HSE gives orthorhombic GaNO2Zn2 [Cmc2_1] a calculated least direct gap of 2.36 eV, a calculated band gap with spin-orbit coupling of 2.36 eV, a density of 5.81 g/cm³ and an energy above competing phases of 5 meV/atom.